Q: What does r2SCAN give for Ti5Zn2Sn (space group I4/mmm)?
A: The C<sub>abs</sub>/V of a small sphere in water (400–700 nm) is 16 μm²/μm³ and the C<sub>abs</sub>/V of a small sphere in water (700–1350 nm) is 5.4 μm²/μm³.

Q: What does r2SCAN give for ScNi<sub>4</sub>Cd (space group F-43m, No. 216)?
A: The C<sub>abs</sub>/V of a small sphere in water (400–700 nm) is 20 μm²/μm³ and the C<sub>abs</sub>/V of a small sphere in water (700–1350 nm) is 3.6 μm²/μm³.

Task: estimate the r2SCAN result for Au5Ge2Sb2 (space group C2/m).
Answer: C<sub>abs</sub>/V of a small sphere in water (400–700 nm) 16 μm²/μm³ and C<sub>abs</sub>/V of a small sphere in water (700–1350 nm) 4.5 μm²/μm³

Task: estimate the r2SCAN result for Ca<sub>2</sub>Au<sub>7</sub>Al<sub>3</sub> (space group P2/m, No. 10).
Answer: C<sub>abs</sub>/V of a small sphere in water (400–700 nm) 30 μm²/μm³ and C<sub>abs</sub>/V of a small sphere in water (700–1350 nm) 3.1 μm²/μm³

Task: estimate the r2SCAN result for Sm<sub>2</sub>Pt<sub>3</sub>Ge<sub>5</sub> (space group Ibam, No. 72).
Answer: C<sub>abs</sub>/V of a small sphere in water (400–700 nm) 14 μm²/μm³ and C<sub>abs</sub>/V of a small sphere in water (700–1350 nm) 5.1 μm²/μm³

Q: What does r2SCAN give for Ti<sub>2</sub>V<sub>2</sub>In (space group I4/mmm, No. 139)?
A: The C<sub>abs</sub>/V of a small sphere in water (400–700 nm) is 11 μm²/μm³ and the C<sub>abs</sub>/V of a small sphere in water (700–1350 nm) is 3.6 μm²/μm³.

Task: estimate the r2SCAN result for TiPdBi (space group I4/mmm, No. 139).
Answer: C<sub>abs</sub>/V of a small sphere in water (400–700 nm) 16 μm²/μm³ and C<sub>abs</sub>/V of a small sphere in water (700–1350 nm) 6.3 μm²/μm³

Task: estimate the r2SCAN result for Mo<sub>2</sub>AsS<sub>2</sub> (space group P2<sub>1</sub>/m, No. 11).
Answer: C<sub>abs</sub>/V of a small sphere in water (400–700 nm) 8.0 μm²/μm³ and C<sub>abs</sub>/V of a small sphere in water (700–1350 nm) 4.9 μm²/μm³

Q: What does r2SCAN give for Ni<sub>2</sub>PtSb<sub>6</sub> (space group P-31m, No. 162)?
A: The C<sub>abs</sub>/V of a small sphere in water (400–700 nm) is 8.9 μm²/μm³ and the C<sub>abs</sub>/V of a small sphere in water (700–1350 nm) is 2.5 μm²/μm³.

Task: estimate the r2SCAN result for Zr<sub>6</sub>In<sub>5</sub>Al (space group Immm, No. 71).
Answer: C<sub>abs</sub>/V of a small sphere in water (400–700 nm) 14 μm²/μm³ and C<sub>abs</sub>/V of a small sphere in water (700–1350 nm) 6.7 μm²/μm³

Task: estimate the r2SCAN result for TiCuGa (space group P-6m2, No. 187).
Answer: C<sub>abs</sub>/V of a small sphere in water (400–700 nm) 17 μm²/μm³ and C<sub>abs</sub>/V of a small sphere in water (700–1350 nm) 5.1 μm²/μm³

Task: estimate the r2SCAN result for Mg2Pt2In (space group Immm).
Answer: C<sub>abs</sub>/V of a small sphere in water (400–700 nm) 22 μm²/μm³ and C<sub>abs</sub>/V of a small sphere in water (700–1350 nm) 7.3 μm²/μm³

Task: estimate the r2SCAN result for Mg<sub>2</sub>Pd<sub>2</sub>Zn<sub>3</sub> (space group C2/m, No. 12).
Answer: C<sub>abs</sub>/V of a small sphere in water (400–700 nm) 19 μm²/μm³ and C<sub>abs</sub>/V of a small sphere in water (700–1350 nm) 4.3 μm²/μm³

Task: estimate the r2SCAN result for La3Cd2As6 (space group C2/m).
Answer: C<sub>abs</sub>/V of a small sphere in water (400–700 nm) 11 μm²/μm³ and C<sub>abs</sub>/V of a small sphere in water (700–1350 nm) 8.3 μm²/μm³

Task: estimate the r2SCAN result for SrPdZn2Sn (space group Imm2).
Answer: C<sub>abs</sub>/V of a small sphere in water (400–700 nm) 24 μm²/μm³ and C<sub>abs</sub>/V of a small sphere in water (700–1350 nm) 5.3 μm²/μm³

Q: What does r2SCAN give for Hf<sub>2</sub>NiRh (space group P2<sub>1</sub>/m, No. 11)?
A: The C<sub>abs</sub>/V of a small sphere in water (400–700 nm) is 15 μm²/μm³ and the C<sub>abs</sub>/V of a small sphere in water (700–1350 nm) is 4.9 μm²/μm³.

Q: What does r2SCAN give for Ca<sub>2</sub>NiGe<sub>2</sub> (space group C2/m, No. 12)?
A: The C<sub>abs</sub>/V of a small sphere in water (400–700 nm) is 18 μm²/μm³ and the C<sub>abs</sub>/V of a small sphere in water (700–1350 nm) is 7.9 μm²/μm³.

Task: estimate the r2SCAN result for SrNi<sub>4</sub>SbAs<sub>2</sub> (space group P4/mmm, No. 123).
Answer: C<sub>abs</sub>/V of a small sphere in water (400–700 nm) 31 μm²/μm³ and C<sub>abs</sub>/V of a small sphere in water (700–1350 nm) 6.6 μm²/μm³

Q: What does r2SCAN give for La<sub>10</sub>Si<sub>8</sub>O<sub>3</sub> (space group P6/mmm, No. 191)?
A: The C<sub>abs</sub>/V of a small sphere in water (400–700 nm) is 15 μm²/μm³ and the C<sub>abs</sub>/V of a small sphere in water (700–1350 nm) is 5.0 μm²/μm³.

Q: What does r2SCAN give for Ba<sub>2</sub>RhPd<sub>3</sub>Sn<sub>4</sub> (space group P-4m2, No. 115)?
A: The C<sub>abs</sub>/V of a small sphere in water (400–700 nm) is 32 μm²/μm³ and the C<sub>abs</sub>/V of a small sphere in water (700–1350 nm) is 5.5 μm²/μm³.

Q: What does r2SCAN give for Au<sub>11</sub>Bi<sub>3</sub> (space group Immm, No. 71)?
A: The C<sub>abs</sub>/V of a small sphere in water (400–700 nm) is 14 μm²/μm³ and the C<sub>abs</sub>/V of a small sphere in water (700–1350 nm) is 3.1 μm²/μm³.

Q: What does r2SCAN give for LaZn<sub>5</sub> (space group Cmmm, No. 65)?
A: The C<sub>abs</sub>/V of a small sphere in water (400–700 nm) is 13 μm²/μm³ and the C<sub>abs</sub>/V of a small sphere in water (700–1350 nm) is 3.2 μm²/μm³.

Q: What does r2SCAN give for La<sub>2</sub>Pt<sub>3</sub>GeSi<sub>4</sub> (space group P-4m2, No. 115)?
A: The C<sub>abs</sub>/V of a small sphere in water (400–700 nm) is 15 μm²/μm³ and the C<sub>abs</sub>/V of a small sphere in water (700–1350 nm) is 5.7 μm²/μm³.

Task: estimate the r2SCAN result for V<sub>4</sub>NiGeC<sub>2</sub> (space group P-6m2, No. 187).
Answer: C<sub>abs</sub>/V of a small sphere in water (400–700 nm) 14 μm²/μm³ and C<sub>abs</sub>/V of a small sphere in water (700–1350 nm) 3.8 μm²/μm³